CuP2 (space group P21/c) | r²SCAN | electron mass (at 10° from c) 0.52 m_e | electron mass (along b) 0.83 m_e | electron mass (at 10° from the normal to the bc plane) 0.96 m_e
CO5PuTl (space group P63/mmc) | r²SCAN | electron mass (in the ab plane) 7.8 m_e | electron mass (along c) 38 m_e
Zn2CoCl6 (space group C2/c) | r²SCAN+U+rVV10 | electron mass (at 26° from [101]) 39 m_e
KNaMg2P2 (space group P4mm) | r²SCAN | electron mass (in the ab plane) 0.24 m_e | electron mass (along c) 0.39 m_e
InMgO4Rh (space group P4122) | r²SCAN | electron mass (in the ab plane) 0.72 m_e | electron mass (along c) 5.5 m_e
AlGaS4Tl2 (space group I-4) | r²SCAN+rVV10 | electron mass (in the ab plane) 0.40 m_e | electron mass (along c) 0.51 m_e
Pb2Te2O7 (space group Cm) | r²SCAN | electron mass (at 18° from [10−1]) 0.53 m_e | electron mass (along b) 1.1 m_e | electron mass (at 3° from [101]) 1.5 m_e
BiClO2Pb (space group Cmcm) | r²SCAN | electron mass (along c) 0.28 m_e | electron mass (along a) 0.29 m_e | electron mass (along b) 0.64 m_e